[HSE06 hybrid DFT] AgMn2SbTe4 (I-42m) (remark: not the ground state): volume of the conventional unit cell (Z = 2) = 559.1 Å³, volume per atom = 34.94 Å³
[DFT-LDA] rhombohedral Pb₂Zn₃S₂Se₃ (No. 160): unit-cell volume (hexagonal axes, Z = 3) = 781.5 Å³
[MACE-MPA-0 (machine-learned potential)] MoAu3Te4 (P-43m): cell volume = 247.4 Å³, number of formula units Z = 1, volume per atom = 30.92 Å³
[r2SCAN+U] orthorhombic RbNiCoF₆ (No. 74): unit cell volume (36 atoms) = 531.0 Å³
[DFT (PBEsol)] α-Zr (No. 194): unit cell volume = 44.97 Å³, number of atoms in the cell = 2, volume per atom = 22.48 Å³
[r2SCAN+rVV10] MgAlSb (P3): conventional cell volume = 1767 Å³, number of formula units Z = 24
[revTPSS] tetragonal InScB₂N₄ (No. 121): volume of the conventional unit cell = 156.7 Å³, number of formula units Z = 2
[DFT (PBE)] cubic Fe₃Ge (No. 223): unit cell volume (Z = 2) = 98.32 Å³
[r2SCAN meta-GGA] rhombohedral Sc₄Rh₂Ga (No. 166): unit-cell volume (hexagonal axes) = 401.5 Å³, number of formula units Z = 3
[r2SCAN+rVV10] triclinic CsZr₂O₃N (No. 2): unit cell volume (14 atoms) = 260.5 Å³
[DFT (PBEsol)] RbCl2 (P-1): volume of the conventional unit cell = 208.4 Å³, number of formula units Z = 2
[MACE-MPA-0 (machine-learned potential)] trigonal Sn₇Ge₃Si₂ (No. 156): cell volume V = 356.2 Å³, number of atoms in the cell = 12
[TPSS] Pd3AgCu2Sn2 (Pm): unit cell volume = 126.2 Å³, number of atoms in the cell = 8, volume per atom = 15.77 Å³
[WC] HfAuCuZn (F-43m): cell volume V (Z = 4) = 254.3 Å³, volume per atom = 15.90 Å³
[optB86b-vdW] rhombohedral AlSbO₃ (No. 148): volume of the conventional unit cell (hexagonal axes, 30 atoms) = 424.2 Å³
[DFT-LDA] trigonal Se: unit cell volume = 69.25 Å³, number of atoms in the cell = 3, volume per atom = 23.08 Å³
[r2SCAN+D4] orthorhombic PdSe₂: cell volume = 268.0 Å³, number of atoms in the cell = 12
[r2SCAN meta-GGA] monoclinic ScYO₄ (No. 8): volume of the unit cell (Z = 2) = 140.7 Å³
[vdW-DF3-opt2] Bi4As2S3 (P-3m1): cell volume V (9 atoms) = 237.5 Å³, volume per atom = 26.39 Å³
[rVV10] monoclinic Hf₃Ti₂S₅Se₅ (No. 8): unit cell volume (30 atoms) = 697.2 Å³
[PET-OMat-S (machine-learned potential)] SrCaRu2O6 (I-42m): cell volume V = 241.0 Å³, number of formula units Z = 2
[r2SCAN meta-GGA] orthorhombic Co₃B (No. 62): volume of the conventional unit cell = 147.8 Å³, number of atoms in the cell = 16
[DFT-LDA] monoclinic Mg₄CdHgO₆ (No. 10): cell volume (12 atoms) = 124.9 Å³
[r2SCAN meta-GGA] tetragonal Mn₂TlAs₂ (No. 139): volume of the unit cell (10 atoms) = 222.6 Å³